DFT-r2SCAN predicts that LiSiON (No. 31) has a volume of the conventional unit cell (8 atoms) of 77.52 Å³.

DFT-PBEsol gives Mg3BAsO3 (No. 194) a volume of the conventional unit cell of 215.6 Å³ and a number of atoms in the cell of 16.